Computed values

crystal	space group	method	result
Ni$_3$InGeS$_2$	R-3m, #166	r²SCAN	unit cell volume (hexagonal axes, 21 atoms) 315.2 Å³
yttrium orthoniobate	I4$_1$md, #109	PET-OMat-S (machine-learned potential)	unit cell volume 326.9 Å³; number of formula units Z 4